crystal & theory & remark & vibrational entropy at 300 K [k_B per atom] & zero-point energy [meV/atom] \\
\hline
WSiN glass (atomic ratio W:Si:N = 50:11:39) & r²SCAN & a learned potential made the glass & 2.83 & 61.4 \\
Al–B–O–N glass (31.7 at.% Al, 12.3 at.% B, 35.8 at.% O and 20.1 at.% N) & r2SCAN+rVV10 & a learned potential made the glass & 1.42 & 104 \\
amorphous Ta69Si31 oxide & r2SCAN+rVV10 & a learned potential made the glass & 2.24 & 81.1 \\
amorphous Si64Ge36 oxide & r2SCAN+rVV10 & a learned potential made the glass & 1.90 & 95.8 \\
NiWB glass (atomic ratio Ni:W:B = 50:28:22) & r²SCAN & a learned potential made the glass & 3.28 & 47.0 \\
Si–B–O–N glass (23.3 at.% Si, 14.9 at.% B, 47.6 at.% O and 14.2 at.% N) & r2SCAN+rVV10 & a learned potential made the glass & 1.50 & 116 \\
amorphous Al61Zr25Ti14 oxide & r2SCAN+rVV10 & a learned potential made the glass & 1.82 & 82.5 \\
CoZr glass (atomic ratio Co:Zr = 84:16) & r²SCAN & a learned potential made the glass; some cells are partly ordered & 3.79 & 33.5 \\
Si–Al–O–N glass (32.1 at.% Si, 7.5 at.% Al, 30.2 at.% O and 30.2 at.% N) & r2SCAN+rVV10 & a learned potential made the glass & 1.41 & 106 \\
amorphous Nb70Ge30 & r²SCAN & a learned potential made the glass & 3.94 & 32.2 \\
Si–Ge–Zr–O glass (19.3 at.% Si, 10 at.% Ge, 4 at.% Zr and 66.7 at.% O) & r2SCAN+rVV10 & a learned potential made the glass; the cells have voids & 2.00 & 92.5 \\
amorphous Si42C41H17 at 1.916 g/cm³ & r2SCAN+rVV10 & a learned potential made the glass & 1.202 & 123 \\